DFT results

Compound; Space group; Functional; Remark; Formation enthalpy [eV/atom]; measured
monoclinic Al1 Ga1 Hg1 Li2 S5; C2; r²SCAN; -; -1.09; -
orthorhombic Co3 Ga3 Mn3 Nb1 Ta2; Imm2; r²SCAN; -; -0.18; -
orthorhombic CaZrO3; -; r²SCAN; -; -3.60; formation enthalpy -1766.9 kJ/mol (perovskite, 298.15 K)
tetragonal Al1 V2 W1; P4/mmm; r²SCAN; -; -0.18; -
AgAu2CuIn2; P3m1; r²SCAN; doubtful: it includes the strain energy of another functional's geometry; -0.03; -
orthorhombic Al2 Bi6 Ca5; Pbam; r2SCAN+rVV10; -; -0.76; -
wolframite-type MnReO4; P2/c; r2SCAN+U; -; -1.93; -
cubic Rh7 W1; Fm-3m; PET-OMat-S (machine-learned potential); -; -0.10; -